compound  space group  case  measured  theory  result
Na$_{2}$ZnPd$_{2}$O$_{6}$  C2/m, No. 12  -  -  DFT (r2SCAN)  Zn 3d orbital occupancy per atom 9.9; mean energy of the filled zinc 3d states measured from the valence band edge -4.18 eV; Pd 4d orbital occupancy per atom 7.9; mean energy of the filled palladium 4d states measured from the valence band edge -3.65 eV; O 2p orbital occupancy per atom 5.0; mean energy of the filled oxygen 2p states measured from the valence band edge -2.89 eV
β-calcium metasilicate  P$\bar{1}$, No. 2  at 300 kelvin  thermal conductivity 4.03 W/(m K) (wollastonite, polycrystal, 298 K), thermal conductivity 4.04 W/(m K) (wollastonite, 298 K)  DFT (r2SCAN)  lattice thermal conductivity along the a axis 4.4 W m-1 K-1; lattice thermal conductivity along [010] 5.8 W m-1 K-1; lattice thermal conductivity along the c axis 3.7 W m-1 K-1